Rb2NiPu3O12 (space group R-3m, rhombohedral) | r²SCAN | site moments (Ni) 1.51 μB
PaCl4 (space group I4_1/amd, tetragonal) | HSE | calculated band gap 3.0 eV